First-principles data

Formula & Symmetry & Case & Theory & Remark & Result \\
\hline
orthorhombic AlIn$_{2}$N$_{3}$ & Cmc2$_{1}$ & V$_\text{In}$, in equilibrium with the phases into which the crystal would decompose & r²SCAN with HSE06 band edges & further charges may be stable & formation energy with Fermi level at valence band top (charge -3) 11.68 eV \\
monoclinic CaO$_{6}$V$_{2}$ & C2/m & vanadium on the Ca site, in the growth that favours it most & r²SCAN with HSE06 band edges & - & formation energy with Fermi level at valence band top (charge +3) -5.83 eV; formation energy with Fermi level at valence band top (charge +2) -4.53 eV; formation energy with Fermi level at valence band top (charge +1) -2.42 eV; formation energy with Fermi level at valence band top (charge 0) 0.74 eV; formation energy with Fermi level at valence band top (charge -1) 4.48 eV \\
triclinic BiO$_{11}$Sr$_{2}$V$_{3}$ & P$\bar{1}$ & N$_\text{O}$, site 2i at 0.47 0.66 0.41, in the growth that favours it most & r²SCAN with HSE06 band edges & - & formation energy with Fermi level at valence band top (charge +3) -1.15 eV; formation energy with Fermi level at valence band top (charge +2) -0.27 eV; formation energy with Fermi level at valence band top (charge +1) 1.24 eV; formation energy with Fermi level at valence band top (charge 0) 3.56 eV; formation energy with Fermi level at valence band top (charge -1) 4.78 eV \\
beta-NaFeO2-type MgN$_{2}$Sn & - & N$_\text{Sn}$, in equilibrium with the phases into which the crystal would decompose & r²SCAN with HSE06 band edges & - & formation energy with Fermi level at valence band top (charge +1) 5.38 eV; formation energy with Fermi level at valence band top (charge -1) 9.73 eV \\
BaYCuTe3 & Cmcm & Te vacancy, site 8f at 0 0.36 0.56, in the growth that favours it most & r²SCAN+rVV10 with HSE06 band edges & further charges may be stable & formation energy with Fermi level at valence band top (charge +2) 1.50 eV; formation energy with Fermi level at valence band top (charge 0) 2.97 eV \\
cubic O$_{8}$Sr$_{6}$Ti & Fm$\bar{3}$m & Ti$_\text{Sr}$, in the growth that favours it most & r²SCAN with HSE06 band edges & further charges may be stable & formation energy with Fermi level at valence band top (charge +2) -5.98 eV; formation energy with Fermi level at valence band top (charge +1) -2.21 eV; formation energy with Fermi level at valence band top (charge 0) 1.99 eV \\
monoclinic Cu$_{2}$HgSSe$_{3}$Sn & Cm & Er$_\text{Hg}$, in the growth that favours it most & r²SCAN with HSE06 band edges & - & formation energy with Fermi level at valence band top (charge +1) 0.88 eV; formation energy with Fermi level at valence band top (charge 0) 1.28 eV \\
orthorhombic BO$_{3}$Pr & Pnma & F$_\text{O}$, site 4c at 0.1 0.25 0.57, in the growth that favours it most & r²SCAN with HSE06 band edges & - & formation energy with Fermi level at valence band top (charge +1) -2.65 eV; formation energy with Fermi level at valence band top (charge 0) 2.42 eV; formation energy with Fermi level at valence band top (charge -1) 6.49 eV \\
tausonite (O$_{3}$SrTi) & - & Li$_\text{Sr}$, in the growth that favours it most & r²SCAN with HSE06 band edges & The perfect crystal gains by a distortion that a defect or a carrier set off in another calculation, so it is probably unstable at 0 K, and these numbers are for the undistorted form & formation energy with Fermi level at valence band top (charge +1) 1.66 eV; formation energy with Fermi level at valence band top (charge -1) 2.70 eV \\
hexagonal AsBBa$_{3}$O$_{3}$ & P6$_{3}$/mmc & V$_\text{As}$, in the growth that favours it most & r²SCAN with HSE06 band edges & further charges may be stable & formation energy with Fermi level at valence band top (charge +2) -1.54 eV; formation energy with Fermi level at valence band top (charge +1) -0.69 eV; formation energy with Fermi level at valence band top (charge 0) 1.54 eV \\
monoclinic CsSe$_{3}$Te & P2$_{1}$/c & Cl$_\text{Se}$, site 4e at 0.35 0.01 0.71, in the growth that favours it most & r²SCAN+rVV10 with HSE06 band edges & further charges may be stable & formation energy with Fermi level at valence band top (charge +1) 0.89 eV; formation energy with Fermi level at valence band top (charge -1) 1.49 eV \\
hexagonal AlInO$_{3}$ & P6$_{3}$/mmc & V$_\text{O}$, site 4f at 1/3 2/3 0.09, in the growth that favours it most & r²SCAN with HSE06 band edges & further charges may be stable & formation energy with Fermi level at valence band top (charge +2) -3.33 eV; formation energy with Fermi level at valence band top (charge +1) -0.90 eV; formation energy with Fermi level at valence band top (charge 0) 1.87 eV \\
Sr3Ta6Si4O26 & P-62m & P on Si's site, in the growth that favours it most & r²SCAN with HSE06 band edges & - & formation energy with Fermi level at valence band top (charge +1) -3.50 eV; formation energy with Fermi level at valence band top (charge 0) 1.20 eV; formation energy with Fermi level at valence band top (charge -1) 5.96 eV \\
trigonal CsNO$_{2}$ & P3$_{1}$21 & V$_\text{O}$, in equilibrium with the phases into which the crystal would decompose & r²SCAN with HSE06 band edges & - & formation energy with Fermi level at valence band top (charge +1) -0.66 eV; formation energy with Fermi level at valence band top (charge 0) 0.99 eV \\
tetragonal IOTm & P4/nmm & V$_\text{O}$, in the growth that favours it most & r²SCAN+rVV10 with HSE06 band edges & further charges may be stable & formation energy with Fermi level at valence band top (charge +2) -3.77 eV; formation energy with Fermi level at valence band top (charge +1) -2.37 eV; formation energy with Fermi level at valence band top (charge 0) 0.09 eV \\
rutile O$_{2}$Sn & P4$_{2}$/mnm & C$_\text{Sn}$, in the growth that favours it most & r²SCAN with HSE06 band edges & further charges may be stable & formation energy with Fermi level at valence band top (charge +1) 3.13 eV; formation energy with Fermi level at valence band top (charge 0) 4.41 eV \\
orthorhombic BaNb$_{2}$O$_{4}$ & Pbcm & F$_\text{O}$, site 4d at 0.49 0.85 0.25, in the growth that favours it most & r²SCAN with HSE06 band edges & - & formation energy with Fermi level at valence band top (charge -1) 1.97 eV \\
cubic Dy$_{2}$O$_{3}$ & - & Fe$_\text{i}$, in the growth that favours it most & r²SCAN with HSE06 band edges & further charges may be stable & formation energy with Fermi level at valence band top (charge -2) 15.20 eV \\
tetragonal As$_{4}$MgSn$_{2}$Zn & I$\bar{4}$ & Zn$_\text{Mg}$, in the growth that favours it most & r²SCAN+rVV10 with HSE06 band edges & - & formation energy with Fermi level at valence band top (charge 0) 0.00 eV \\
orthorhombic AsMg$_{2}$N$_{3}$ & Cmc2$_{1}$ & O$_\text{N}$, site 8b at 0.15 0.19 0.41, in equilibrium with the phases into which the crystal would decompose & r²SCAN with HSE06 band edges & - & formation energy with Fermi level at valence band top (charge 0) 2.54 eV; formation energy with Fermi level at valence band top (charge -1) 5.47 eV \\
rhombohedral CuS$_{3}$Sb & R$\bar{3}$ & Co$_\text{Cu}$, in the growth that favours it most & r²SCAN+rVV10 with HSE06 band edges & further charges may be stable & formation energy with Fermi level at valence band top (charge +2) -0.71 eV \\
Na2PdO2 & Immm & Ca on Na's site, in the growth that favours it most & r²SCAN with HSE06 band edges & further charges may be stable & formation energy with Fermi level at valence band top (charge 0) 1.92 eV \\
monoclinic Ba$_{8}$In$_{8}$O$_{19}$ & Cm & V$_\text{O}$, site 4b at 0.22 0.11 0.26, in the growth that favours it most & r²SCAN with HSE06 band edges & further charges may be stable; Its formation energy is below zero at every Fermi level, so either the crystal takes up this defect in bulk, or a competing phase that would limit it isn't listed & formation energy with Fermi level at valence band top (charge +2) -1.34 eV; formation energy with Fermi level at valence band top (charge +1) -1.04 eV; formation energy with Fermi level at valence band top (charge 0) -0.12 eV; formation energy with Fermi level at valence band top (charge -1) 2.26 eV; formation energy with Fermi level at valence band top (charge -2) 4.50 eV \\
alpha-FSY & P4/nmm & V$_\text{Y}$, in the growth that favours it most & r²SCAN with HSE06 band edges & further charges may be stable & formation energy with Fermi level at valence band top (charge +1) 1.96 eV; formation energy with Fermi level at valence band top (charge -1) 3.98 eV; formation energy with Fermi level at valence band top (charge -2) 5.08 eV; formation energy with Fermi level at valence band top (charge -3) 6.26 eV \\
trigonal Ag$_{2}$AlInO$_{4}$ & P$\bar{3}$m1 & Mg$_\text{Al}$, in equilibrium with the phases into which the crystal would decompose & r²SCAN with HSE06 band edges & further charges may be stable & formation energy with Fermi level at valence band top (charge 0) 0.18 eV; formation energy with Fermi level at valence band top (charge -1) 0.64 eV \\
monoclinic AsCaFMgO$_{4}$ & C2/c & Li$_\text{Mg}$, in the growth that favours it most & r²SCAN with HSE06 band edges & further charges may be stable & formation energy with Fermi level at valence band top (charge 0) 1.85 eV; formation energy with Fermi level at valence band top (charge -1) 3.61 eV \\
triclinic Mo$_{2}$N$_{7}$Sr$_{5}$ & P$\bar{1}$ & V$_\text{N}$, site 2i at 0.47 0.35 0.42, in the growth that favours it most & r²SCAN with HSE06 band edges & further charges may be stable & formation energy with Fermi level at valence band top (charge +1) 0.36 eV; formation energy with Fermi level at valence band top (charge 0) 1.86 eV \\
half-Heusler RhSbZr & - & Ge$_\text{Sb}$, in the growth that favours it most & r²SCAN with HSE06 band edges & - & formation energy with Fermi level at valence band top (charge 0) 0.87 eV; formation energy with Fermi level at valence band top (charge -1) 0.89 eV \\
half-Heusler HfCoSb & F-43m & O on Sb's site, in the growth that favours it most & r²SCAN with HSE06 band edges & further charges may be stable & formation energy with Fermi level at valence band top (charge +1) 6.29 eV; formation energy with Fermi level at valence band top (charge 0) 6.08 eV; formation energy with Fermi level at valence band top (charge -1) 6.76 eV; formation energy with Fermi level at valence band top (charge -2) 7.75 eV; formation energy with Fermi level at valence band top (charge -3) 8.95 eV \\
monoclinic S$_{4}$SeSr$_{5}$ & C2/m & F$_\text{Se}$, in the growth that favours it most & r²SCAN+rVV10 with HSE06 band edges & further charges may be stable & formation energy with Fermi level at valence band top (charge +1) -1.98 eV; formation energy with Fermi level at valence band top (charge 0) 1.25 eV \\
rhombohedral Nb$_{3}$O$_{6}$Ti & R$\bar{3}$ & V$_\text{Nb}$, in the growth that favours it most & r²SCAN with HSE06 band edges & further charges may be stable & formation energy with Fermi level at valence band top (charge +3) 2.34 eV; formation energy with Fermi level at valence band top (charge +1) 2.52 eV; formation energy with Fermi level at valence band top (charge 0) 2.93 eV; formation energy with Fermi level at valence band top (charge -1) 3.74 eV; formation energy with Fermi level at valence band top (charge -2) 4.46 eV; formation energy with Fermi level at valence band top (charge -3) 5.56 eV \\
Tb3Cu3Sb4 & I-43d & interstitial Cu, in the growth that favours it most & r²SCAN with HSE06 band edges & - & formation energy with Fermi level at valence band top (charge +1) 0.95 eV; formation energy with Fermi level at valence band top (charge 0) 1.52 eV \\